Formula & Space group & System & Theory & Remark & Result \\
\hline
cubic GaN (110) with a cubic TbAs (100) overlayer & - & - & r²SCAN+rVV10 & - & shortest interfacial contact distance 2.37 Å; interface dipole potential -0.60 eV \\
LiTlTe2 & I-42d & temperature: 300 & Boltzmann equation in PET-MAD, on a structure that the potential relaxed and DFT didn't & - & wave-like tunneling fraction of κL at 300 K from the Boltzmann transport equation with a machine learning potential 5.00 %; proportion of heat-carrying phonon scattering due to 4-phonon interactions at 300 K (Peierls-Boltzmann equation, machine-learning force field) 22.0 %; MLIP-BTE mean free path Λ50 at 50% thermal conductivity accumulation at 300 K 43.7 nm; lattice contribution to the a-axis thermal conductivity at 300 K (MLFF + BTE) 0.99 W/mK; κph,b (300 K, MLIP + BTE) 0.99 W/mK; c-axis lattice thermal conductivity at 300 K from the Boltzmann transport equation with a machine-learned potential 1.08 W/mK \\
V2LiNaS4 & P-3m1, No. 164 & - & r2SCAN & - & calculated minimum vertical band gap 0.818 eV \\
ScCo2Al & Pmma & - & r2SCAN & - & Sc 3d partial density of states at the Fermi level per eV per Sc atom 0.55; Co 3d partial density of states at the Fermi level per eV per Co atom 0.79; Al 3p partial density of states at the Fermi level per eV per Al atom 0.22 \\
Mn2CuAc3O9 & P-3m1, No. 164 & - & r²SCAN+U & - & average volume of copper atoms by Bader partitioning 8.2 Å3; average volume of manganese atoms by Bader partitioning 6.7 Å3; average volume of actinium atoms by Bader partitioning 19.7 Å3; average volume of oxygen atoms by Bader partitioning 11.4 Å3 \\
SnAlSc & Cmcm, No. 63 & - & r2SCAN & - & elastic stiffness C44 14.2 GPa; elastic stiffness C55 29.8 GPa; elastic stiffness C66 51.4 GPa \\
Ti3CO8 & P1, No. 1 & - & HSE06 & - & me* 2.99 m₀ \\
ZrW3S6Te2 & Imm2, No. 44 & +2% [001] uniaxial strain & HSE06+D3(BJ) & - & calculated band gap Eg 0.00 eV \\
Zn2Ru & P4/mmm, No. 123 & - & HSE06 & - & lowest ω_opt(Γ) (< 0 if imaginary) 91.82 cm-1 \\
MgCaSe2 & R-3m, No. 166 & - & MGGAC & - & calculated minimum vertical band gap 4.339 eV \\
Co5Ge7 & I4mm, No. 107 & - & r2SCAN & - & average volume of cobalt atoms by Bader partitioning 11.7 Å3; average volume of germanium atoms by Bader partitioning 15.0 Å3 \\
ZnCd2Se2S & Cmc2_1, No. 36 & - & HSEsol & - & calculated minimum direct band gap 1.92 eV; calculated band gap with SOC 1.84 eV; ρ_calc 5.37 g/cm3; energy above the convex hull of competing phases 22 meV per atom \\
C13H13N3OS & P2_1, No. 4 & - & r²SCAN+rVV10 shifted to the HSE06 gap & - & optical absorption edge at 1 μm⁻¹ (direct transitions only) 2.93 eV; calculated absorption onset relative to the band gap 0.00 eV; optical absorption edge at 10 μm⁻¹ (direct transitions only) 2.99 eV; α at 589 nm (direct transitions only) 0.00 per μm; ideal solar conversion efficiency of a 0.5 micron thick PV cell without phonon-assisted absorption 5.1 % \\
C10H22Br2N4O2 & P-1, No. 2 & - & r²SCAN+rVV10 shifted to the HSE06 gap & - & optical absorption edge at 1 μm⁻¹ (direct transitions only) 5.78 eV; calculated absorption onset relative to the band gap 0.08 eV; optical absorption edge at 10 μm⁻¹ (direct transitions only) 6.03 eV; α at 589 nm (direct transitions only) 0.00 per μm; ideal solar conversion efficiency of a 0.5 micron thick PV cell without phonon-assisted absorption 0.0 % \\
C12H18Dy2N2NiO20 & P-1 & - & HSE06 & 4f levels left out & calculated minimum direct band gap 4.55 eV \\
BiTl2CsI6 & R3, No. 146 & - & r²SCAN+rVV10 & - & principal EFG component Vzz at the Cs site 2.87 ×10²¹ V/m²; ηQ(Cs) 0.00; Cs quadrupolar coupling constant CQ (absolute value) 0.238 MHz; highest pure quadrupole resonance frequency of cesium 0.051 MHz; principal EFG component Vzz at the Bi site -1.37 ×10²¹ V/m²; ηQ(Bi) 0.00 \\
Sn4Ga5 & I4/mmm, No. 139 & - & r2SCAN & - & unscreened Drude ħω_p 10.34 eV; smallest principal value of unscreened ħω_p 10.25 eV; first (lowest) plasmon energy 13.46 eV; quasi-static Q_LSPR (−ε1/ε2) at 633 nm 1.7; solar-weighted absorptance of an optically thick sample 11 %; T_vis of a 10 nm film 9 % \\
BaSr2NbSn2O9 & P3m1 & - & MACE-MPA-0 (machine-learned potential) & - & lowest ω_opt(Γ) (< 0 if imaginary) -129.1 cm-1 \\
Si (silicon) & - & (Te_{Si}–Au_{Si}) defect complex & r2SCAN & - & (0/+1) level relative to the valence band maximum 0.30 eV; acceptor ionization energy (-1/0) 0.71 eV \\
VAuO4 & Cc, No. 9 & - & r²SCAN+rVV10 & - & B0 32 GPa \\
SnErKI6 & P312, No. 149 & - & r²SCAN+rVV10 & - & principal EFG component Vzz at the I site -19.9 ×10²¹ V/m²; ηQ(I) 0.44; I quadrupolar coupling constant CQ (absolute value) 331 MHz; highest pure quadrupole resonance frequency of iodine 95.9 MHz \\
Co2Sm3Ge3 & Cmcm, No. 63 & - & r2SCAN & - & volume per atom 20.1 Å^3/atom \\
KLaTe2 & R-3m & at 300 K & r²SCAN+rVV10 & - & cubic anharmonicity of the forces at classical thermal amplitudes as a percentage of the harmonic term 23; four-phonon percentage of the total scattering rate of heat-carrying phonons 13; percentage of lattice thermal conductivity from wave-like tunnelling 2 \\
ordered Ba0.2Sr0.8S & Immm, No. 71 & - & r²SCAN+rVV10 & - & S a-axis RMS displacement at 298 K 0.094 Å; u_rms(S) along b at 298 K 0.095 Å; rms thermal displacement of S atoms parallel to c at 298 K 0.094 Å \\